Formula  Symmetry  Method  Result
RbAlPH  #186  WC  cell volume V 170.8 Å³; number of formula units Z 2; volume per atom 21.35 Å³
MnFe$_{3}$B$_{4}$  #6  PET-OMat-S (machine-learned potential)  cell volume V (8 atoms) 64.66 Å³; volume per atom 8.083 Å³
Li$_{4}$Ge$_{3}$Te$_{6}$  #5  r2SCAN+rVV10  cell volume V (Z = 2) 683.3 Å³
TiSi  #65  optB88-vdW  cell volume V (Z = 2) 59.47 Å³
CaYAu3  Cmcm  DFT-r2SCAN  cell volume V (Z = 4) 463.2 Å³
Ba$_{2}$Cu$_{3}$O$_{4}$Cl$_{2}$  #139  PET-OMAD-S (machine-learned potential)  cell volume V 420.3 Å³; number of atoms in the cell 22; volume per atom 19.11 Å³
SnSi$_{3}$Ge$_{4}$  #160  SevenNet-l3i5 (machine-learned potential)  cell volume V (hexagonal axes) 565.8 Å³; number of formula units Z 3
TiB  #62  PET-OMat-S (machine-learned potential)  cell volume V (Z = 4) 85.46 Å³; volume per atom 10.68 Å³
BiGaSe$_{2}$Te  #8  rev-vdW-DF2  cell volume V (20 atoms) 602.7 Å³
Zr4GaC2  P63/mmc  DFT-r2SCAN  cell volume V (Z = 2) 240.1 Å³; volume per atom 17.15 Å³
Sn$_{2}$GeGa  #8  PET-MAD-S 1.6 (machine-learned potential)  cell volume V (8 atoms) 183.7 Å³
Yb$_{2}$In  #62  DFT-r2SCAN  cell volume V 349.1 Å³; number of atoms in the cell 12
ZrCu$_{2}$Ga  #194  r2SCAN+SOC  cell volume V (8 atoms) 120.9 Å³
zinc-blende SnGe  -  PW91  cell volume V 244.1 Å³; number of formula units Z 4
TaNb$_{5}$Ru$_{2}$  #139  r2SCAN+SOC  cell volume V 269.8 Å³; number of formula units Z 2
BaHOBr  P63mc  DFT-PBEsol  cell volume V 182.3 Å³; number of formula units Z 2
orthorhombic Sb$_{2}$S$_{3}$  -  r2SCAN+rVV10  cell volume V 494.6 Å³; number of formula units Z 4
PbMg2I6  P-31m  r2SCAN+rVV10  cell volume V 337.1 Å³; number of formula units Z 1
Au2Cu2InAg  I4mm  MACE-MPA-0 (machine-learned potential)  cell volume V 215.5 Å³; number of formula units Z 2
TiAl2  Cmmm  EAM (force field)  cell volume V 199.3 Å³; number of formula units Z 4
PbHg2SSe2  P3m1  PET-OMat-S (machine-learned potential)  cell volume V 151.8 Å³; number of formula units Z 1
Ag$_{2}$ZnSiSe$_{2}$Te$_{2}$  #5  BEEF-vdW  cell volume V 455.3 Å³; number of formula units Z 2
Sr$_{4}$SiTeSe  #62  r2SCAN+rVV10  cell volume V (Z = 4) 963.8 Å³
ordered Cd$_{0.5}$Hg$_{0.5}$Se  #115  DFT-PBE  cell volume V 121.3 Å³; number of atoms in the cell 4